{"compound": "BiOCl (001) (P4/nmm) grown on SnO (001) (P4/nmm)", "method": "r²SCAN+rVV10", "work of separation [J/m2]": 0.380, "minimum distance across the interface d_min [Å]": 3.70, "interfacial dipole shift [eV]": 0.335}
{"compound": "Sn2PbAgBr8", "space_group": "P2/m", "method": "r²SCAN+rVV10", "E_form [eV atom⁻¹]": -0.73}
{"compound": "YLaCN2O2", "space_group": "P3m1", "system": "external pressure of 5 GPa", "method": "r2SCAN", "average volume per atom [Å³ per atom]": 14.7}
{"compound": "SrSeS", "space_group": "Cmcm", "method": "PBEsol", "calculated minimum direct band gap [eV]": 0.885}
{"compound": "PdBa4", "space_group": "P2/m", "method": "r²SCAN+rVV10", "Ba-5d N(E_F) per eV per Ba atom": 0.48, "Pd-4d N(E_F) per eV per Pd atom": 0.032}
{"compound": "YAcNa2Te4", "space_group": "P2/m", "method": "HSE06", "remark": "doubtful: it includes the strain energy of another functional's geometry", "E_form [eV atom⁻¹]": -1.57}
{"compound": "Al2SrC2", "space_group": "P-3m1", "method": "PBEsol", "remark": "without LO-TO splitting", "maximum zone-center phonon frequency (no LO-TO splitting) [1/cm]": 558}
{"compound": "RhSO4F", "space_group": "P-1", "system": "at T = 300 K", "method": "r2SCAN", "cubic anharmonic force as a percentage of the harmonic force at classical thermal displacements": 13, "% of heat-carrying phonon scattering from 4ph processes": 22, "off-diagonal contribution to lattice thermal conductivity in percent": 4}
{"compound": "PaCo2Rb3O6", "space_group": "C2/m", "method": "HSE06", "calculated band-gap energy [eV]": 3.94}
{"compound": "VFe2S4", "space_group": "Cm", "method": "r2SCAN", "electron effective mass m_n* (density of states) [m0]": 3.9, "N_c at 300 K [cm^-3]": 1.9e+20, "E(next same-spin CB) − E(lowest CB) [eV]": 0.12, "hole mass [m0]": 2.0, "hole density-of-states effective mass [m0]": 2.6, "effective density of states at the valence band edge at 300 K [cm^-3]": 1.1e+20}
{"compound": "Tl4Pt4K3", "space_group": "I-43m", "method": "r²SCAN+rVV10", "mass density [g/cm³]": 9.80, "E_hull (compound itself excluded from the hull) [meV atom⁻¹]": 4, "atomisation energy per atom [eV atom⁻¹]": 3.56, "electronic DOS g(E_F) [per eV per atom]": 0.39}
{"compound": "PdRuZr4", "space_group": "P4/mmm", "method": "PBEsol+DMFT", "maximum long-time d-shell magnetic moment in the paramagnetic phase [Bohr magnetons]": 0.083, "maximum equal-time d-shell moment [Bohr magnetons]": 1.476}
{"compound": "InSe (0001) (P63/mmc) grown on InS (100) (Pnnm)", "method": "r²SCAN+rVV10", "work of separation [J/m2]": 0.113, "minimum distance across the interface d_min [Å]": 3.49, "interfacial dipole shift [eV]": 0.0669}
{"compound": "Au2CuV", "space_group": "P4/mmm", "method": "r2SCAN", "average volume per atom [Å³ per atom]": 15.2}
{"compound": "AlGaSr2Se5", "space_group": "Cmc21", "method": "r²SCAN + SOC", "spin splitting of the valence band [meV]": 0.00, "conduction-band spin splitting [meV]": 0.00, "spin-splitting coefficient α for conduction electrons [eV Å]": 0.20}
{"compound": "Al6NbZr", "space_group": "P4/mmm", "system": "spin-orbit: if heavy", "method": "r2SCAN", "ρ(300 K) for 8 nm × 8 nm wire (r2SCAN, SOC-corrected where applicable) [μΩ·cm]": 50.8}
{"compound": "GaBiCa2O6", "space_group": "P21/c", "system": "point defect V_O, Wyckoff position 4e at (0.26, 0.7, 0.05)", "method": "HSE06", "remark": "further charges may be stable", "(+2/+1) defect level above the top of the valence band [eV]": 1.87, "(+2/+1) defect level below the bottom of the conduction band [eV]": 0.88, "(+1/0) defect level above the top of the valence band [eV]": 1.87, "(+1/0) defect level below the bottom of the conduction band [eV]": 0.87}
{"compound": "VUSrO6", "space_group": "P312", "method": "r²SCAN+U", "hull distance [meV atom⁻¹]": 109, "mass density [g/cm³]": 5.92}
{"compound": "K4UO10P2", "space_group": "P42/nmc", "method": "r2SCAN", "mean Bader basin volume V_Bader of K [Å3]": 20.2, "mean Bader basin volume V_Bader of U [Å3]": 14.7, "mean Bader basin volume V_Bader of P [Å3]": 2.9, "mean Bader basin volume V_Bader of O [Å3]": 17.6}
{"compound": "Sc3Al", "space_group": "Immm", "method": "r2SCAN", "ρλ along the worst axis [×10⁻¹⁶ Ω m²]": 18.6}
{"compound": "ordered W0.5Mo0.5Rh3", "space_group": "P-6m2", "method": "r2SCAN", "bare conduction-electron plasma energy E_p [eV]": 4.68, "smallest principal Drude plasma energy ħω_p [eV]": 4.59, "first (lowest) plasmon energy [eV]": 10.10, "solar absorptance α_s (opaque) [%]": 34, "visible transmittance T_vis at a film thickness of 10 nm [%]": 6, "spectral width of the indefinite-permittivity range [eV]": 0.00}
{"compound": "BaNbO16I5", "space_group": "Cc", "method": "HSE06", "calculated band-gap energy [eV]": 4.27, "experimental value": "band gap 3.64 eV"}
{"compound": "CaV2O6", "space_group": "C2/m", "system": "+0.5% uniaxial strain along [001]", "method": "TPSSh", "calculated minimum direct band gap [eV]": 3.927}
{"compound": "UCa2Cs3S6", "space_group": "C2/m", "method": "r²SCAN+rVV10", "site-resolved magnetic moment (U) [Bohr magnetons]": 1.21}
{"compound": "PdRbCsGe2", "space_group": "P-6m2", "method": "PBEsol", "E_form [eV atom⁻¹]": -0.03}
{"compound": "VTl2I4Cl2", "space_group": "C2/m", "method": "r²SCAN+U+rVV10 shifted to the HSE06 gap", "principal index of refraction at λ = 589 nm with vibration direction 35° from c": 2.33, "RI at 589 nm (vibration direction 39° from a)": 2.25, "refractive index at 589 nm for light polarized along b": 2.47}
{"compound": "MoS2", "space_group": "P63/mmc", "system": "point defect V_S, Δμ at the growth limit of lowest defect ΔH_f", "method": "r²SCAN+rVV10 with HSE06 band edges", "remark": "The perfect crystal gains by a distortion that a defect or a carrier set off in another calculation, so it is probably unstable at 0 K, and these numbers are for the undistorted form", "formation energy at the VBM for charge state 0 [eV]": 1.64, "formation energy at the VBM for charge state -1 [eV]": 3.00, "formation energy at the VBM for charge state -2 [eV]": 4.71}
{"compound": "a-Mo24Si12Ti58W6", "method": "r2SCAN", "remark": "a learned potential made the glass; this method failed its lab check", "thermal conductivity at 600 K [W/(m·K)]": 9.81}
{"compound": "Y4AuSeS2", "space_group": "P2/m", "method": "r2SCAN", "density of states at the Fermi level with spin-orbit coupling [per eV per atom]": 0.52}
{"compound": "CuAu6Zn", "space_group": "P4/mmm", "method": "r2SCAN", "mean Bader basin volume V_Bader of Cu [Å3]": 11.6, "mean Bader basin volume V_Bader of Au [Å3]": 18.0, "mean Bader basin volume V_Bader of Zn [Å3]": 11.4}
{"compound": "Ag3(PF6)Cl2", "space_group": "C2/m", "method": "r2SCAN", "B/G": 3.47, "speed of sound (longitudinal) [km s⁻¹]": 2.54, "speed of sound (transverse waves) [km s⁻¹]": 1.16, "mean acoustic wave velocity [km s⁻¹]": 1.31, "Debye temperature (Θ_D) [K]": 153, "minimum lattice thermal conductivity κ_min [W/(m·K)]": 0.42}
{"compound": "Ga3Se4", "space_group": "Pnma", "method": "r²SCAN+rVV10", "average volume per atom [Å³ per atom]": 26.6}